Simulation summary

compound  symmetry  method  g(EF) [per eV per atom]
Al2MnV  F-43m, cubic  r²SCAN  0.48
NiTi2Zr  Cmcm, orthorhombic  r²SCAN  0.65